First-principles data

LaMnSi in P4/nmm by CHGNet 0.3.0 (machine-learned potential) => cell volume V 123.7 Å³, number of atoms in the cell 6, volume per atom 20.61 Å³
SrMgAsBr in P4/nmm by PBEsol => cell volume V 209.5 Å³, number of formula units Z 2
Ta2WMoC4 in P3m1 by PBEsol => cell volume V 86.65 Å³, number of atoms in the cell 8
Bi2Sb2Se3Te3 in Cm by PBE+D3(BJ) => cell volume V 606.6 Å³, number of formula units Z 2
Ti2PdNi2 in P4/mbm by PBEsol => cell volume V (Z = 2) 132.5 Å³, volume per atom 13.25 Å³
indium monoselenide in Pnnm by PET-OMAD-S (machine-learned potential) => cell volume V 204.8 Å³, number of formula units Z 4, volume per atom 25.60 Å³
Ba<sub>2</sub>CuO<sub>3</sub> in Immm by HSE06 => cell volume V (Z = 2) 203.8 Å³
Rb<sub>3</sub>Sb<sub>2</sub>Br<sub>9</sub> in P-3m1 by PBEsol => cell volume V (14 atoms) 499.9 Å³
PbLa<sub>2</sub>S<sub>4</sub> in I-42d by r²SCAN => cell volume V 685.2 Å³, number of formula units Z 4
magnesium zirconate in R3c by PBEsol => cell volume V (hexagonal axes) 343.0 Å³, number of atoms in the cell 30, volume per atom 11.43 Å³
Y3AuAl3 in C2/m by r²SCAN => cell volume V (Z = 4) 656.6 Å³
NbRu<sub>3</sub> in P6<sub>3</sub>/mmc by PBEsol => cell volume V 114.3 Å³, number of atoms in the cell 8
TiPSe in Immm by PBEsol => cell volume V (Z = 4) 192.5 Å³
Pt15GaSi24 in P3m1 by r²SCAN => cell volume V (Z = 1) 640.4 Å³
Cd2HfTiO6 in R3 by N12 => cell volume V (hexagonal axes) 368.8 Å³, number of atoms in the cell 30
YFeCrSi2 in I-4m2 by PET-OMat-S (machine-learned potential) => cell volume V (Z = 2) 157.3 Å³, volume per atom 15.73 Å³